Computed values

With DFT (r2SCAN), we obtain for orthorhombic Hf2 Mn1 N5 Ta1 in Cmcm, No. 63 a conventional cell volume of 434.5 Å³ and a number of atoms in the cell of 36.
With SOGGA, we obtain for monoclinic As1 P1 V1 in C2/m, No. 12 a conventional cell volume of 172.4 Å³ and a number of atoms in the cell of 12.
Calculations on monoclinic H6 O6 P3 Yb1 in C2/m, No. 12 with r2SCAN+rVV10 yield a conventional cell volume of 777.0 Å³ and a number of formula units Z of 4.
Calculations on tetragonal Ba1 P2 Ru2 in I4/mmm, No. 139 with DFT-PBE yield a conventional cell volume of 200.6 Å³ and a number of atoms in the cell of 10.
Calculations on orthorhombic As1 In4 N2 P1 in Pmm2, No. 25 with DFT-PBEsol yield a conventional cell volume of 164.3 Å³ and a number of atoms in the cell of 8.
Calculations on tetragonal Ir1 Ru1 Sn6 in I4₁22, No. 98 with DFT (r2SCAN) yield a conventional cell volume of 1404 Å³, a number of formula units Z of 8 and a volume per atom of 21.94 Å³.
With DFT-PBEsol, we obtain for CoPt2O6 in P-31m a conventional cell volume of 91.91 Å³ and a number of formula units Z of 1.
Calculations on trigonal Cs1 Lu1 Te2 in P-3m1, No. 164 with r2SCAN+rVV10 yield a conventional cell volume (Z = 1) of 150.9 Å³.
With DFT (r2SCAN), we obtain for Ca2BeN2 in I4/mmm a conventional cell volume of 144.5 Å³, a number of atoms in the cell of 10 and a volume per atom of 14.45 Å³.
With r2SCAN+rVV10, we obtain for MgZn5CdO7 in Cm a conventional cell volume (Z = 2) of 342.2 Å³ and a volume per atom of 12.22 Å³.
With N12, we obtain for tetragonal In2 Mn1 S4 Sn1 in I-42m, No. 121 a conventional cell volume (Z = 2) of 377.6 Å³.
With TPSS, we obtain for rocksalt zirconium mononitride a conventional cell volume of 96.81 Å³ and a number of atoms in the cell of 8.
Calculations on trigonal In1 Sb2 Te1 in P-3m1, No. 164 with r2SCAN+rVV10 yield a conventional cell volume of 272.3 Å³, a number of atoms in the cell of 8 and a volume per atom of 34.04 Å³.
Calculations on triclinic Al3 Ge1 In3 Sc3 Sn2 in P-1, No. 2 with hybrid DFT (HSE06) yield a conventional cell volume (12 atoms) of 248.7 Å³ and a volume per atom of 20.72 Å³.
With DFT-PBE, we obtain for orthorhombic Mo1 W5 in Cmmm, No. 65 a conventional cell volume of 192.7 Å³, a number of atoms in the cell of 12 and a volume per atom of 16.06 Å³.
With r2SCAN+U, we obtain for rhombohedral O9 V8 in R-3c, No. 167 a conventional cell volume (hexagonal axes, 102 atoms) of 1042 Å³ and a volume per atom of 10.22 Å³.
With DFT (r2SCAN), we obtain for monoclinic Ge2 O7 Sc1 Tm1 in C2, No. 5 a conventional cell volume of 284.0 Å³ and a number of atoms in the cell of 22.
With DFT (LDA), we obtain for Mo in Im-3m a conventional cell volume of 30.29 Å³ and a number of atoms in the cell of 2.
With SevenNet-0 (machine-learned potential), we obtain for orthorhombic Ta₂O₅ (tantalum(V) oxide) in Cmmm, No. 65 a conventional cell volume (14 atoms) of 198.0 Å³.
Calculations on monoclinic Ag1 F16 Ga15 O16 in P2, No. 3 with r2SCAN+rVV10 yield a conventional cell volume of 513.6 Å³ and a number of atoms in the cell of 48.
Calculations on orthorhombic Ba4 O8 Ru1 Ti1 in Cmmm, No. 65 with hybrid DFT (HSE06) yield a conventional cell volume (Z = 2) of 427.2 Å³ and a volume per atom of 15.26 Å³.
Calculations on rhombohedral Al5 La9 S21 in R3, No. 146 with hybrid DFT (HSE06) yield a conventional cell volume (hexagonal axes, Z = 6) of 4908 Å³.
With BEEF-vdW, we obtain for hexagonal Sb4 Si3 in P6₃/m, No. 176 a conventional cell volume of 467.5 Å³ and a number of atoms in the cell of 14.
With PET-MAD-S 1.6 (machine-learned potential), we obtain for orthorhombic ordered Sc₀.₅Al₀.₅N in Pmc2₁, No. 26 (remark: doubtful: it relaxed to a cell whose proportions differ from the given one's by over 8%) a conventional cell volume (8 atoms) of 97.60 Å³.